Computed values

| Crystal | Space group | System | observed | Method | Remark | Result |
|---|---|---|---|---|---|---|
| SnInF$_{3}$ | #8 | - | - | r²SCAN+rVV10 shifted to the HSE06 gap | - | refractive index at 589 nm at 43° to the c axis 2.11; refractive index along the b axis at 589 nm 2.25; index of refraction at 11° to the a-axis for a wavelength of 589 nm 2.32 |
| IrCa$_{4}$O$_{6}$ | #167 | - | - | r2SCAN | - | K/G 2.58; longitudinal wave velocity 5.88 km/s; transverse elastic wave velocity v$_{t}$ 2.97 km/s; Debye velocity 3.33 km/s; T$_{D}$ 425 K; minimum phonon thermal conductivity 1.2 W/(m·K) |
| Ti$_{6}$CN | #163 | - | - | a calculation of the electrons' pair interaction (RPA screening on LDA's bands, with Morel-Anderson retardation) | - | Coulomb pseudopotential μ* for a phonon energy of 25 meV 0.13 |
| cubic BaF$_{2}$ (110) grown on cubic C (110), coincidence cell 2 | - | - | - | r²SCAN+rVV10 | - | shortest nearest-neighbor distance across the interface 2.95 angstrom |
| C$_{12}$H$_{8}$Br$_{2}$N$_{4}$Ni | #43 | - | - | r²SCAN+rVV10 | - | minimum C–H interatomic distance 1.08 angstrom; minimum C–N interatomic distance 1.16 angstrom; shortest C–C distance 1.38 angstrom; minimum Ni–N interatomic distance 2.07 angstrom; minimum Ni–Br interatomic distance 2.54 angstrom |
| GaMg$_{2}$PN$_{4}$ | #31 | Mg-on-Ga antisite defect | - | r²SCAN with HSE06 band edges | further charges may be stable | ε(0/-1) − E$_{v}$ 0.85 eV; E$_{c}$ − ε(0/-1) 3.19 eV |
| Pm-3m ThTe(100) on Cm InGa3N4(010) [wurtzite (11-20)] | - | - | - | r²SCAN+rVV10 | this method failed a lab check: work of separation | W$_{sep}$ 3.98 J/m2 |
| ordered Ga$_{2}$Se$_{1.5}$Te$_{1.5}$ | #8 | - | - | PBEsol | - | elastic Debye temperature θ$_{D}$ 198.7 K |
| Mg$_{2}$BaSi$_{2}$O$_{7}$ | #15 | [100] axis strained uniaxially by +1% | - | r2SCAN | - | lowest optical phonon frequency at Γ (imaginary shown as negative) 55.01 cm⁻¹; average high-frequency dielectric constant 2.736; directionally averaged long-wavelength refractive index 1.654 |
| SnMnSr | #129 | at a temperature of 300 K | - | r2SCAN | - | third-order force as a percentage of the second-order force for classical thermal displacements 20; % of heat-carrying phonon scattering from 4ph processes 8; coherences' conductivity κ$_{C}$ as a percentage of total lattice thermal conductivity 2 |
| Nb$_{2}$CaO$_{6}$ | #14 | temperature: 300, grain: 20, mass of: Ca, mass: 87.6 | - | Boltzmann equation in r²SCAN, with Ca's mass set to 87.6 | - | directionally averaged κ$_{L}$ at room temperature from the r2SCAN phonon BTE with one element's mass altered 4.07 W/(m·K); r2SCAN Boltzmann-transport lattice thermal conductivity κ$_{l}$ along the best-conducting direction at room temperature after mass substitution on one element 5.54 W/(m·K); minimum over directions of the lattice thermal conductivity κ$_{l}$ at room temperature from r2SCAN Boltzmann transport with mass substitution on one element 3.33 W/(m·K); κ$_{L}$,max/κ$_{L}$,min at room temperature (r²SCAN, BTE, mass of one element modified) 1.66; mean phonon thermal conductivity of the isotopically pure crystal at room temperature from the Boltzmann transport equation in r2SCAN, with the mass of one element altered 4.09 W/(m·K); mean fractional linewidth ⟨Γ/ω⟩ at room temperature from the phonon BTE (r2SCAN, one element assigned a different mass) 2.49 % |
| VAg$_{3}$Se$_{2}$S$_{2}$ | #35 | - | - | HSE06 | - | calculated smallest direct band-gap energy E$_{g}$,dir 1.86 eV; calculated energy gap including spin-orbit interaction 1.58 eV |
| MoFe4Al3 | P4/mmm | - | - | r2SCAN | - | minimum Fe–Al interatomic distance 2.54 angstrom; minimum Mo–Fe interatomic distance 2.57 angstrom |
| AuKO$_{2}$ | #12 | - | AuKO2 (Pmmm): density = 7.06 g/cm³ (X-ray powder diffraction) | HSE06 | - | calculated density 6.529 g cm⁻³; mean distance to the closest neighbouring atom 2.190 angstrom; length of lattice vector a 7.675 angstrom; b lattice parameter 3.051 angstrom; c 6.839 angstrom; ∠(a, c) of the conventional cell 121.6 deg |
| Ni$_{2}$FeTe$_{4}$ | #12 | +1% isotropic strain within the (001) plane | - | BLYP | - | density of electronic states g(E) within roughly 0.2 eV on either side of the Fermi level 0.853 states/eV per atom |
| monoclinic HfO$_{2}$ | - | S atom occupying an O lattice site neighboring a N atom occupying an O lattice site | - | PBE0 | the host may rearrange around N_O–S_O(+3); a level of N_O–S_O may be missing | pair binding energy for (N$_{O}$–S$_{O}$)$^{+3}$ formed from N$_{O}^{+1}$ + S$_{O}^{+2}$ (positive if bound) 2.15 eV |
| IrNi$_{2}$ZnO$_{6}$ | #146 | - | - | r²SCAN+U | - | valence-band hole effective mass within the ab plane 3.2 m0; m$_{h}$* along c 1.5 m0 |
| Y4Sb3Te | Pmmm | - | - | r2SCAN | - | resistivity ρ at 300 K 20.0 micro-ohm cm |
| SnIn$_{2}$Pd$_{2}$RhY$_{3}$ | #38 | - | - | r2SCAN | - | EFG V$_{zz}$ (In) -3.72 ×10²¹ V/m²; asymmetry parameter of the electric field gradient at In 0.87; magnitude of the In quadrupole coupling constant 69.4 MHz; highest In NQR frequency 10.8 MHz; EFG V$_{zz}$ (Sn) -5.05 ×10²¹ V/m²; asymmetry parameter of the electric field gradient at Sn 0.37 |
| Mg$_{3}$Se$_{2}$S | #9 | p-type carriers | - | HSE06+SOC | - | S at carrier concentration 1e+18 cm⁻³ and T = 900 K 771 uV/K; S at carrier concentration 1e+19 cm⁻³ and T = 900 K 572 uV/K; S at carrier concentration 1e+20 cm⁻³ and T = 900 K 375 uV/K; S at carrier concentration 1e+21 cm⁻³ and T = 900 K 183 uV/K |
| GaMg$_{2}$AgTe$_{4}$ | #121 | - | - | r²SCAN+rVV10 | - | {001} Wulff area fraction 2.1 % |
| C12H14O6 | P21/c | - | - | r²SCAN+rVV10 | - | hole mass 3° off the a-axis 22 m0 |
| Na2GeIr2S6 | C2/m | - | - | r²SCAN shifted to the HSE06 gap | - | refractive index in the long-wavelength limit 2.79; high-frequency dielectric constant 7.78; optical constant n at 589 nm 3.09; optical birefringence (λ → ∞) 0.551; birefringence value (Δn) at λ = 589 nm 0.782; absorption threshold for vertical transitions at α = 1 μm⁻¹ 2.66 eV |
| PbClI | P4/nmm | (100) surface, 9.5 Å film | - | mBEEF | - | surface electron affinity 3.99 eV |
| Ir$_{5}$Ce$_{2}$B$_{2}$ | #166 | - | - | r2SCAN | - | reflectance at 450 nm 56 %; reflectance at 550 nm 58 %; reflectance at 633 nm 59 %; reflectance at 650 nm 59 % |
| ZnCa$_{4}$O$_{5}$ | #79 | electrons as charge carriers | - | r²SCAN+SOC | - | maximum PF/τ at room temperature 2.7 ×10¹⁰ W/(m K² s); maximum PF/τ at 600 K 7.3 ×10¹⁰ W/(m K² s); maximum PF/τ at 900 K 13 ×10¹⁰ W/(m K² s) |
| HfHg$_{3}$S$_{2}$Cl$_{6}$ | #14 | - | - | HSE06 | - | calculated smallest direct band-gap energy E$_{g}$,dir 4.07 eV; calculated energy gap including spin-orbit interaction 4.03 eV; calculated minimum direct band gap with spin-orbit coupling 4.05 eV |
| hexagonal CuScO$_{2}$ (11-20) on tetragonal SrHCl (001) | - | - | - | r²SCAN+rVV10 with HSE06 band edges | - | E$_{v}$(CuScO$_{2}$) - E$_{v}$(SrHCl) 1.66 eV; E$_{c}$(CuScO$_{2}$) - E$_{c}$(SrHCl) 0.267 eV |
| BiSb$_{3}$S$_{4}$Te$_{2}$ | #8 | [010] axis strained uniaxially by +2% | - | rVV10 | - | V/N 28.5 A^3/atom |
| ottemannite Sn$_{2}$S$_{3}$ | - | Cl atom occupying a S lattice site, 4c site (0.28, 0.25, 0.71) | - | r²SCAN+rVV10 with HSE06 band edges | further charges may be stable | zero-phonon line (ZPL) for hole capture at q = -1 0.93 eV; reorganization energy for hole capture by the q = -1 defect 0.42 eV; average phonon energy for hole capture in charge state -1 24 meV; HR factor S, lower limit (h⁺ capture, charge state -1) 17.5; classical activation barrier to radiationless hole capture at a centre of charge -1 0.15 eV; PL peak position for radiative hole capture by the -1 charge state 0.51 eV |
| TiAl$_{2}$Br$_{8}$ | #15 | - | - | r²SCAN+U+rVV10 | - | rms displacement of Al along the a axis at 298 K 0.148 angstrom; r.m.s. amplitude of vibration of aluminum parallel to the b axis at 298 K 0.161 angstrom; root mean square atomic displacement (Al, ∥ c, 298 K) 0.131 angstrom; rms displacement of Ti along the a axis at 298 K 0.156 angstrom; r.m.s. amplitude of vibration of titanium parallel to the b axis at 298 K 0.152 angstrom; root mean square atomic displacement (Ti, ∥ c, 298 K) 0.125 angstrom |
| PtDyGe$_{2}$ | #71 | - | - | r2SCAN | - | real part ε$_{1}$ of the complex permittivity for 633 nm light 6.1; ε$_{2}$ at 633 nm 20 |